Calculated properties

beta-Ta3Ge, at 300 kelvin by r²SCAN -> 100 × F_cubic/F_harmonic at classical thermal displacements 11, percentage contribution of four-phonon processes to the scattering of heat-carrying phonons 3, percent of lattice heat conduction due to interband phonon tunneling 3
Ba2Bi2O5 (P21/c), at 300 K by r²SCAN -> 100 × F_cubic/F_harmonic at classical thermal displacements 19, percentage contribution of four-phonon processes to the scattering of heat-carrying phonons 14, percent of lattice heat conduction due to interband phonon tunneling 32
Rb2Pt3S4 (Fmmm), at 300 K by r²SCAN+rVV10 -> 100 × F_cubic/F_harmonic at classical thermal displacements 20, percentage contribution of four-phonon processes to the scattering of heat-carrying phonons 17, percent of lattice heat conduction due to interband phonon tunneling 4
La3CuO6 (P2/m), at 600 kelvin by r²SCAN -> 100 × F_cubic/F_harmonic at classical thermal displacements 21, percentage contribution of four-phonon processes to the scattering of heat-carrying phonons 12, percent of lattice heat conduction due to interband phonon tunneling 15
AuAl5S8 (F-43m), at 300 K by r²SCAN -> 100 × F_cubic/F_harmonic at classical thermal displacements 16, percentage contribution of four-phonon processes to the scattering of heat-carrying phonons 11, percent of lattice heat conduction due to interband phonon tunneling 17
Ho2O2S (P-3m1), at 600 kelvin by r²SCAN -> 100 × F_cubic/F_harmonic at classical thermal displacements 20, percentage contribution of four-phonon processes to the scattering of heat-carrying phonons 8, percent of lattice heat conduction due to interband phonon tunneling 2
defect stannite ZnGa2Se4 (I-42m), at 300 K by r²SCAN -> 100 × F_cubic/F_harmonic at classical thermal displacements 18, percentage contribution of four-phonon processes to the scattering of heat-carrying phonons 7, percent of lattice heat conduction due to interband phonon tunneling 1
CsLiCl2 (C2/c), at 300 K by r²SCAN+rVV10 -> 100 × F_cubic/F_harmonic at classical thermal displacements 30, percentage contribution of four-phonon processes to the scattering of heat-carrying phonons 14, percent of lattice heat conduction due to interband phonon tunneling 31
La4NiCo3O12 (P-1), at 600 kelvin by r²SCAN+U -> 100 × F_cubic/F_harmonic at classical thermal displacements 22, percentage contribution of four-phonon processes to the scattering of heat-carrying phonons 13, percent of lattice heat conduction due to interband phonon tunneling 34
Cs3Er2Br9 (R-3c), at 300 kelvin by r²SCAN+rVV10 -> 100 × F_cubic/F_harmonic at classical thermal displacements 24, percentage contribution of four-phonon processes to the scattering of heat-carrying phonons 19, percent of lattice heat conduction due to interband phonon tunneling 34
Sm2ThS5 (Pnma), at 600 kelvin by r²SCAN -> 100 × F_cubic/F_harmonic at classical thermal displacements 22, percentage contribution of four-phonon processes to the scattering of heat-carrying phonons 9, percent of lattice heat conduction due to interband phonon tunneling 29
SiNF (Pmn21), at 600 K by r²SCAN+rVV10 -> 100 × F_cubic/F_harmonic at classical thermal displacements 17, percentage contribution of four-phonon processes to the scattering of heat-carrying phonons 23, percent of lattice heat conduction due to interband phonon tunneling 2
Sr2SmSbO6 (P21/c), at 300 K by r²SCAN -> 100 × F_cubic/F_harmonic at classical thermal displacements 14, percentage contribution of four-phonon processes to the scattering of heat-carrying phonons 10, percent of lattice heat conduction due to interband phonon tunneling 14
Nb5Si3 (I4/mcm), at 600 kelvin by r²SCAN -> 100 × F_cubic/F_harmonic at classical thermal displacements 17, percentage contribution of four-phonon processes to the scattering of heat-carrying phonons 7, percent of lattice heat conduction due to interband phonon tunneling 5
2H-AgAlO2, at 300 kelvin by r²SCAN -> 100 × F_cubic/F_harmonic at classical thermal displacements 15, percentage contribution of four-phonon processes to the scattering of heat-carrying phonons 12, percent of lattice heat conduction due to interband phonon tunneling 0.00
NiTi4(PO4)6 (R-3), at 600 K by r²SCAN+U -> 100 × F_cubic/F_harmonic at classical thermal displacements 18, percentage contribution of four-phonon processes to the scattering of heat-carrying phonons 30, percent of lattice heat conduction due to interband phonon tunneling 54
NaVF4 (P2_1/c), at 300 kelvin by r²SCAN+U -> 100 × F_cubic/F_harmonic at classical thermal displacements 21, percentage contribution of four-phonon processes to the scattering of heat-carrying phonons 22, percent of lattice heat conduction due to interband phonon tunneling 31
farringtonite-type MgCo2(PO4)2, at 300 kelvin by r²SCAN+U -> 100 × F_cubic/F_harmonic at classical thermal displacements 14, percentage contribution of four-phonon processes to the scattering of heat-carrying phonons 11, percent of lattice heat conduction due to interband phonon tunneling 7
Ca3Ga2Sn2SiO12 (I4_1/acd), at 600 kelvin by r²SCAN -> 100 × F_cubic/F_harmonic at classical thermal displacements 20, percentage contribution of four-phonon processes to the scattering of heat-carrying phonons 9, percent of lattice heat conduction due to interband phonon tunneling 28
Ba2V2O7 (P-1), at 600 K by r²SCAN -> 100 × F_cubic/F_harmonic at classical thermal displacements 21, percentage contribution of four-phonon processes to the scattering of heat-carrying phonons 24, percent of lattice heat conduction due to interband phonon tunneling 55
CaZrGeO5 (P-1), at 600 kelvin by r²SCAN -> 100 × F_cubic/F_harmonic at classical thermal displacements 21, percentage contribution of four-phonon processes to the scattering of heat-carrying phonons 19, percent of lattice heat conduction due to interband phonon tunneling 42
Mg7Si2O8(OH)6 (P6_3), at 300 kelvin by r²SCAN -> 100 × F_cubic/F_harmonic at classical thermal displacements 16, percentage contribution of four-phonon processes to the scattering of heat-carrying phonons 8, percent of lattice heat conduction due to interband phonon tunneling 19
Li6Sr3Nb2O11 (Pmma), at 300 kelvin by r²SCAN -> 100 × F_cubic/F_harmonic at classical thermal displacements 18, percentage contribution of four-phonon processes to the scattering of heat-carrying phonons 7, percent of lattice heat conduction due to interband phonon tunneling 27
ilmenite-type KSbO3, at 600 kelvin by r²SCAN -> 100 × F_cubic/F_harmonic at classical thermal displacements 19, percentage contribution of four-phonon processes to the scattering of heat-carrying phonons 10, percent of lattice heat conduction due to interband phonon tunneling 11